First-principles data

We ran r2SCAN meta-GGA on NbPd$_2$Pt$_4$ (space group C2/m) and found that its ε$_2$^inter(3 eV) is 19 and its ε$_2$^inter(5 eV) is 6.3.
We ran r2SCAN meta-GGA on Al$_3$AuLa$_4$ (space group P4/mmm) and found that its ε$_2$^inter(3 eV) is 9.5 and its ε$_2$^inter(5 eV) is 5.5.
When AuCa$_2$Ge$_4$Pt$_3$ (space group P-4m2) is calculated with r2SCAN meta-GGA, the ε$_2$^inter(0.5 eV) is 73, the ε$_2$^inter(0.75 eV) is 51, the ε$_2$^inter(1 eV) is 37, the ε$_2$^inter(1.25 eV) is 24, the ε$_2$^inter(1.5 eV) is 20 and the ε$_2$^inter(2 eV) is 12.
We ran r2SCAN meta-GGA on Al$_3$GaRu$_4$ (space group Pmmm) and found that its ε$_2$^inter(3 eV) is 12 and its ε$_2$^inter(5 eV) is 5.7.